tetragonal VKF$_{2}$Cl$_{2}$ [P4/mmm] by r2SCAN => calculated VBM–CBM gap 0.00 eV
Ga4SiO8 [C2/m] by HSE06 => calculated VBM–CBM gap 4.60 eV